[r2SCAN] LiAcBe2H8 in P-3: ab-plane hole mass = 1.5 m_e, hole effective mass along c = 1.3 m_e
[r²SCAN+rVV10] I4 In2 Li1 Tl1 in P2/m: b-axis hole mass m_h,b = 0.24 m_e, hole effective mass m_h* at 2° from [001] = 0.30 m_e, effective mass of holes at 2° to the bc-plane normal = 0.37 m_e
[r2SCAN] F8 La2 Ra1 in C2/m: hole effective mass m_h* at 6° from [100] = 0.96 m_e, hole mass 6° off the ab-plane normal = 12 m_e, b-axis hole mass m_h,b = 48 m_e
[r²SCAN+rVV10] Bi2 K3 S6 Tl1 in C2/m: b-axis hole mass m_h,b = 1.3 m_e, a-axis hole effective mass = 1.3 m_e
[r²SCAN+rVV10] AgInGeSe4 in I-4: ab-plane hole mass = 1.0 m_e, hole effective mass along c = 0.92 m_e
[r2SCAN] Y3PO3 in C2/m: b-axis hole mass m_h,b = 0.16 m_e, hole effective mass m_h* at 6° from [100] = 4.4 m_e, hole mass 6° off the ab-plane normal = 11 m_e
[r2SCAN] Na5CmO4 in Immm: a-axis hole effective mass = 2.6 m_e, b-axis hole mass m_h,b = 7.5 m_e
[r2SCAN] Cr1 Hg1 Np1 O6 in C2/c: hole eff. mass (21° from [101]) = 1.1 m_e, b-axis hole mass m_h,b = 3.2 m_e, hole eff. mass (11° from [10−1]) = 5.0 m_e
[r²SCAN+rVV10] Ca1 Cl3 F1 Tl2 in Immm: b-axis hole mass m_h,b = 0.64 m_e, a-axis hole effective mass = 0.66 m_e, hole effective mass along c = 2.9 m_e
[r²SCAN+rVV10] In4 S4 Si1 in Cc: b-axis hole mass m_h,b = 0.37 m_e, hole effective mass m_h* at 4° from [001] = 0.77 m_e, effective mass of holes at 4° to the bc-plane normal = 3.3 m_e
[r²SCAN+U] Zn3FeInO6 in R3m: ab-plane hole mass = 1.6 m_e
[r²SCAN+rVV10] C14H12InN5O8 in Aea2: a-axis hole effective mass = 5.6 m_e, hole effective mass along c = 5.8 m_e, b-axis hole mass m_h,b = 22 m_e
[r2SCAN] Ba3 Mo1 O8 Ti1 in R3m: ab-plane hole mass = 14 m_e, hole effective mass along c = 7.1 m_e
[r2SCAN] Se3 V2 in P1: hole mass 21° off the ab-plane normal = 3.2 m_e, effective mass of holes at 22° to the bc-plane normal = 5.3 m_e, hole eff. mass (19° from [1−11]) = 7.2 m_e
[r2SCAN] Cu2 Nd1 O8 Sm3 in P4mm: ab-plane hole mass = 0.34 m_e
[r2SCAN] K3LiRhO4 in C2/c: effective mass of holes at 19° to the bc-plane normal = 7.8 m_e, b-axis hole mass m_h,b = 25 m_e
[r2SCAN] As2 Li2 Na1 Y1 in P-3m1: ab-plane hole mass = 1.2 m_e, hole effective mass along c = 0.13 m_e
[r2SCAN] Ba2DyAg5S6 in C2/m: b-axis hole mass m_h,b = 0.60 m_e, hole eff. mass (24° from [10−1]) = 1.3 m_e, hole eff. mass (11° from [101]) = 2.5 m_e
[r2SCAN] LiAuF5 in P-1: hole effective mass at 4° from the b axis = 3.9 m_e
[r²SCAN+rVV10] C12H18Cu4I4N4 in P-1: a-axis hole effective mass = 0.68 m_e
[r²SCAN+rVV10] C4H8Cl2GeO2 in C2/c: hole eff. mass (18° from [10−1]) = 1.5 m_e, hole eff. mass (11° from [101]) = 1.8 m_e, b-axis hole mass m_h,b = 8.1 m_e
[r²SCAN+rVV10] C12H12GdNaO12 in C222_1: hole effective mass along c = 1.1 m_e
[r²SCAN+rVV10] Br12 Mo1 Na6 in R-3: ab-plane hole mass = 4.8 m_e, hole effective mass along c = 2.1 m_e
[r²SCAN+rVV10] F1 Ga1 Te1 in Pnnm: hole effective mass along c = 0.72 m_e, b-axis hole mass m_h,b = 0.83 m_e, a-axis hole effective mass = 1.6 m_e
[r²SCAN+rVV10] K1 Mn1 P1 in P4/nmm: ab-plane hole mass = 0.51 m_e
[r2SCAN] K1 O4 P1 Zn1 in Pna2_1: b-axis hole mass m_h,b = 6.8 m_e, hole effective mass along c = 13 m_e, a-axis hole effective mass = 28 m_e
[r2SCAN] BaPd(NO2)4·H2O in P2_1/c: b-axis hole mass m_h,b = 5.5 m_e, hole effective mass m_h* at 2° from [001] = 13 m_e, effective mass of holes at 2° to the bc-plane normal = 36 m_e
[r²SCAN+rVV10] ordered Rb1.5K0.5CuP in Pm: effective mass of holes at 9° to the bc-plane normal = 2.7 m_e, b-axis hole mass m_h,b = 3.1 m_e, hole effective mass m_h* at 9° from [001] = 4.5 m_e
[r²SCAN+rVV10] C15H11BF2N2 in C2/c: hole effective mass m_h* at 3° from [100] = 5.3 m_e, hole mass 3° off the ab-plane normal = 39 m_e
[r2SCAN] Ag1 Na2 P1 S4 in Pmn2_1: a-axis hole effective mass = 0.83 m_e, hole effective mass along c = 1.5 m_e, b-axis hole mass m_h,b = 2.2 m_e
[r²SCAN+rVV10] Br1 Cl1 Er1 H1 in P-3m1: ab-plane hole mass = 1.9 m_e, hole effective mass along c = 1.3 m_e
[r²SCAN+rVV10] Br6 Ir1 K2 Na1 in R-3: ab-plane hole mass = 2.6 m_e, hole effective mass along c = 3.1 m_e